Task: estimate the PET-OMat-S (machine-learned potential) result for the silver tin phosphide AgSn₂P₃ (Cc, monoclinic).
Answer: unit cell volume 611.3 Å³ and number of atoms in the cell 24

Q: What does MS-B86bl give for Na2Ta2Se3S (P3m1)?
A: The conventional cell volume is 158.2 Å³ and the number of formula units Z is 1.

Q: What does PET-OMAD-S (machine-learned potential) give for TiWC (I-4m2)?
A: The unit-cell volume (12 atoms) is 150.9 Å³ and the volume per atom is 12.57 Å³.

Q: What does LDA give for YSn₃ intermetallic (Pm-3m, cubic)?
A: The conventional cell volume (4 atoms) is 97.31 Å³.

Q: What does PBE give for the barium lanthanum scandium oxide BaLaScO₄ (Cmcm, orthorhombic)?
A: The unit-cell volume (Z = 4) is 444.6 Å³ and the volume per atom is 15.88 Å³.

Q: What does vdW-DF-cx give for ordered SrI₀.₂₅Cl₁.₇₅ (Pm, monoclinic)?
A: The cell volume V is 320.7 Å³ and the number of atoms in the cell is 12.

Task: estimate the PBEsol result for MnGe₇SeTe₇ (Cm, monoclinic).
Answer: unit cell volume (32 atoms) 800.5 Å³

Task: estimate the AM05 result for ordered Cd₀.₇₅Hg₀.₂₅S (P-43m, cubic).
Answer: unit cell volume 202.9 Å³, number of atoms in the cell 8 and volume per atom 25.36 Å³

Q: What does PBEsol give for Cs2Li3Br5 (C2/m)?
A: The volume of the conventional unit cell (20 atoms) is 603.0 Å³.

Q: What does rVV10 give for the tungsten molybdenum oxide WMoO₆ (Pm, monoclinic)?
A: The unit cell volume is 102.9 Å³ and the number of formula units Z is 1.

Task: estimate the r²SCAN+rVV10 result for Mg2VN3 (Cmc21).
Answer: unit cell volume 285.1 Å³, number of atoms in the cell 24 and volume per atom 11.88 Å³

Task: estimate the PET-OMat-S (machine-learned potential) result for FeB-type TiSi.
Answer: unit cell volume 119.6 Å³, number of atoms in the cell 8 and volume per atom 14.95 Å³